With r2SCAN+rVV10, we obtain for C₂H₃N₅O₂ in P2₁2₁2₁, #19 a DOS effective mass md* of the conduction band of 13 m_e, a 300 K effective density of conduction-band states NC of 1.2e+21 per cm³, an energy difference between the first and second conduction bands of 0.00 eV, a hole effective mass of 10 m_e, a mdh* of 11 m_e and an effective valence band density of states (300 K) of 9.7e+20 per cm³.
Calculations on Rb₃ScTa₂O₈ in P3̄m1, #164 with DFT (r2SCAN) yield a DOS effective mass md* of the conduction band of 2.3 m_e, a 300 K effective density of conduction-band states NC of 8.6e+19 per cm³, an energy difference between the first and second conduction bands of 0.00 eV, a hole effective mass of 3.3 m_e, a mdh* of 8.3 m_e and an effective valence band density of states (300 K) of 6e+20 per cm³.